First-principles data

Calculations on CsEuMo2O8 (space group Pccm, no. 49) with r2SCAN meta-GGA (remark: the magnetic order is undecided) yield a magnetic moment of 6.0 μB/formula unit. Calculations on Sr2Hf7O16 (space group R-3) with PBE0 yield a magnetic moment of 0.00 μB/formula unit. With r2SCAN meta-GGA, we obtain for HfZr2Sb3 (space group Cmcm) (remark: the magnetic order is undecided) a magnetic moment of 0.2 μB/formula unit. Calculations on tetragonal PdO (space group P42/mmc) with r2SCAN meta-GGA yield a magnetic moment of 0.00 μB/formula unit. Calculations on Hf2Fe2Be15 (space group R-3m, no. 166) with r2SCAN meta-GGA yield a magnetic moment of 0.00 μB/formula unit. With r²SCAN+rVV10, we obtain for LiNbN2 (space group Pnma, no. 62) a magnetic moment of 0.00 μB/formula unit. With HSE06 hybrid DFT, we obtain for NaHfF5 (space group Fmm2, no. 42) a magnetic moment of 0.00 μB/formula unit. Calculations on YCoHfN3 (space group C2/m, no. 12) with r²SCANh yield a magnetic moment of 0.00 μB/formula unit. With r²SCAN+rVV10, we obtain for Zn3MoN4 (space group I-42m, no. 121) a magnetic moment of 0.00 μB/formula unit. With r²SCAN+U, we obtain for trititanium pentaoxide (space group P2/c, no. 13) a magnetic moment of 0.00 μB/formula unit. Calculations on NaTiVO4 (space group Pnma, no. 62) with r2SCAN meta-GGA yield a magnetic moment of 0.00 μB/formula unit. Calculations on MgMn2SbBi (space group P3m1) with DFT-LDA (remark: another spin order may be lower) yield a magnetic moment of 0.51 μB/formula unit. Calculations on RbCd4As3 (space group P4/mmm, no. 123) with r²SCAN+rVV10 yield a magnetic moment of 0.00 μB/formula unit. With r2SCAN meta-GGA, we obtain for magnesium ferrite (space group Fd-3m, no. 227) a magnetic moment of 0.00 μB/formula unit. With r2SCAN meta-GGA, we obtain for B2 NiMn (space group Pm-3m, no. 221) a magnetic moment of 4.80 μB/formula unit. Calculations on (SCl2)(SCl3)2(SO4) (space group C2) with PBE+D3 yield a magnetic moment of 0.00 μB/formula unit. With r2SCAN meta-GGA, we obtain for Gd2CoAl3 (space group P63/mmc) a magnetic moment of 14.21 μB/formula unit. With r2SCAN meta-GGA, we obtain for Fe7TaO12 (space group P1, no. 1) a magnetic moment of 5.0 μB/formula unit. Calculations on TiNi14Sb (space group P4/mmm, no. 123) with r2SCAN meta-GGA yield a magnetic moment of 6.65 μB/formula unit. Calculations on NiAs-type AuSn with r²SCAN+rVV10 yield a magnetic moment of 0.00 μB/formula unit. With r2SCAN meta-GGA, we obtain for TaBeB (space group I-4m2, no. 119) a magnetic moment of 0.00 μB/formula unit. With r2SCAN meta-GGA, we obtain for Sc12Cu5In (space group Immm, no. 71) a magnetic moment of 0.00 μB/formula unit. With r²SCAN+rVV10, we obtain for Sc5SbS5Cl8 (space group Pm, no. 6) a magnetic moment of 0.00 μB/formula unit. With OFR2, we obtain for MnCo2Pb (space group Fm-3m, no. 225) a magnetic moment of 5.19 μB/formula unit. Calculations on Hg3Au2S4 (space group I222) with r2SCAN meta-GGA yield a magnetic moment of 0.00 μB/formula unit. Calculations on CsAu5Se3 (space group Ibam, no. 72) with DFT (PBE) yield a magnetic moment of 0.00 μB/formula unit. Calculations on MgPd2Zn2 (space group P-3m1, no. 164) with HSE06 hybrid DFT yield a magnetic moment of 0.00 μB/formula unit. With r²SCAN+rVV10, we obtain for NiHfF7 (space group P2_1, no. 4) (remark: the magnetic order is undecided) a magnetic moment of 3.00 μB/formula unit. Calculations on tetragonal NiZn with r2SCAN meta-GGA yield a magnetic moment of 0.00 μB/formula unit. With r²SCAN+rVV10, we obtain for C2H2I2 (space group P21/c) a magnetic moment of 0.00 μB/formula unit. Calculations on Fe5Co3 (space group P4/mmm) with r2SCAN meta-GGA yield a magnetic moment of 19.7 μB/formula unit. With r2SCAN meta-GGA, we obtain for MnTa3B4 (space group Pmm2, no. 25) (remark: another spin order may be lower) a magnetic moment of 2.31 μB/formula unit.